Calculated properties

r2SCAN predicts that Pd21Mn11 (P4/mmm) (evaluated at temperature T = 300 K) (remark: metallic, and in good metals electrons carry most of the heat; the lattice part leaves out scattering by electrons, so may be too high) has a lattice thermal conductivity of 4.1 W/(m K), an isotopically pure lattice thermal conductivity of 4.2 W/(m K), a lattice thermal conductivity in 100 nm grains of 3.3 W/(m K), a lattice thermal diffusivity of 1.5 mm²/s, an isochoric heat capacity of 2.66 MJ/(m³ K) and a heat capacity weighted anharmonic linewidth percent of frequency of 1.7.
r2SCAN gives CuPd6Sr2Ge (C2/m) an absorption of a small sphere in water (400 to 700 nm) of 18 μm²/μm³ and an absorption of a small sphere in water (700 to 1350 nm) of 5.8 μm²/μm³.
r²SCAN with HSE06 band edges predicts that HfW2 on InGaAs2(110) (remark: this method failed its lab check) has an electron barrier of -0.35 eV and a hole barrier of 0.87 eV.
r²SCAN with HSE06 band edges gives Li at the Mg position (LiMg) in ZnMg2O3 (Cmc21) (remark: further charges may be stable) a transition level above valence band (0/-1) of 1.52 eV and a transition level below conduction band (0/-1) of 2.78 eV.
r2SCAN gives Ni2AuGa2 (P4/mbm) a reflectance (450 nm) of 48 %, a reflectance (550 nm) of 54 %, a reflectance (633 nm) of 49 % and a reflectance (650 nm) of 48 %.
r2SCAN predicts that Ga5Ag5Ca2 (Pmmm) has a mean Bader basin volume (Ca) of 14.7 Å³, a mean Bader basin volume (Ag) of 20.8 Å³ and a mean Bader basin volume (Ga) of 19.6 Å³.
HSE06 predicts that silver aluminum disulfide (P3m1) (+1% (10-10) biaxial strain) has a lowest optical phonon at the zone centre (negative if imaginary) of 23.83 cm⁻¹.
r2SCAN predicts that dinickel phosphide (Pnma) has a plasma frequency of 3.98 eV, a rms Fermi velocity of 3.14 ×10⁵ m/s, a resistivity times mean free path of 11.0 ×10⁻¹⁶ Ω m², a lowest plasma frequency of 3.63 eV, a highest plasma frequency of 4.36 eV and a resistivity times mean free path along best axis of 8.91 ×10⁻¹⁶ Ω m².
r2SCAN predicts that GaVF6 (R-3) (+0.75% (0001) biaxial strain) has a volume of 12.1 Å³ per atom.
r²SCAN+U gives CrGaTeO6 (P42nm) (evaluated at temperature T = 300 K) a lattice thermal conductivity of 27 W/(m K), an isotopically pure lattice thermal conductivity of 28 W/(m K), a lattice thermal conductivity in 100 nm grains of 13 W/(m K), a lattice thermal diffusivity of 9.6 mm²/s, an isochoric heat capacity of 2.82 MJ/(m³ K) and a heat capacity weighted anharmonic linewidth percent of frequency of 0.77.
HISS predicts that VCa2O3 (Immm) has a bulk modulus of 139 GPa.
TPSS predicts that IrRuNb2O8 (Imm2) (+1% (001) biaxial strain) has a net moment of 0.08 μB per atom.
BEEF-vdW predicts that the (10-10) surface of Ni2Zn2Ge (P-3m1) (6.8 Å film) (remark: doubtful: it includes the strain energy of another functional's geometry) has a surface energy of 1.42 J/m².
HSE06 + SOC gives AlBa3Sb3 (Cmce) a undoped conductivity over relaxation time (600 K) of 0.0016 ×10¹⁸ per Ω m s and a undoped conductivity over relaxation time (900 K) of 0.040 ×10¹⁸ per Ω m s.
HSE06 + SOC predicts that p-type carriers in CrMgSr2N4 (Pmmn) has a Seebeck coefficient at 600 K (doping 1e+18 per cm³) of 748 μV/K, a Seebeck coefficient at 600 K (doping 1e+19 per cm³) of 550 μV/K, a Seebeck coefficient at 600 K (doping 1e+20 per cm³) of 354 μV/K and a Seebeck coefficient at 600 K (doping 1e+21 per cm³) of 174 μV/K.
r2SCAN predicts that Pd2Ni2Hf3As4 (Pm) has a states at the Fermi level per eV per atom of its element (Hf 5d) of 0.11, a states at the Fermi level per eV per atom of its element (Ni 3d) of 0.11, a states at the Fermi level per eV per atom of its element (Pd 4d) of 0.049, a states at the Fermi level per eV per atom of its element (As 4s) of 0.003 and a states at the Fermi level per eV per atom of its element (As 4p) of 0.051.
r²SCAN+U predicts that CoTl2F6 (C2/m) has a resistivity times mean free path along worst axis of 195 ×10⁻¹⁶ Ω m².
r2SCAN gives aluminum orthoniobate (P21/c) a lowest optical phonon at the zone centre (negative if imaginary) of -73.96 cm⁻¹, a mean electronic relative permittivity of 4.883 and a long-wavelength refractive index (mean over directions) of 2.210.
r2SCAN predicts that Sn3La6N2 (I4/mmm) has a states at Fermi level with spin-orbit coupling of 0.15 per eV per atom.
r2SCAN gives AuPd5Mg2 (I4/mmm) a permittivity at 633 nm (ε1) of -4.8 and a permittivity at 633 nm (ε2) of 18.
r²SCAN+rVV10 predicts that La4GeBi2Se (P2/m) has a mean Bader charge (La) of 1.56 e, a mean Bader charge (Ge) of -1.82 e, a mean Bader charge (Bi) of -1.51 e and a mean Bader charge (Se) of -1.40 e.
r2SCAN gives the Ge 3d core level of orthorhombic GeS (Pnma) (reference: germanium, in space group 227) a binding energy from the valence band top of 29.92 eV, a binding energy shift of 0.56 eV, an initial state part of the shift of 0.03 eV and a screening part of the shift of 0.53 eV.
r²SCAN+rVV10 gives TaK2RbTe4 (I-42m) a field gradient Vzz (Te) of 3.41 ×10²¹ V/m² and a field gradient's asymmetry (Te) of 0.05.
r2SCAN predicts that gold(I) phosphide (Pmmn) has an absorption of a small sphere in water (400 to 700 nm) of 17 μm²/μm³ and an absorption of a small sphere in water (700 to 1350 nm) of 4.6 μm²/μm³.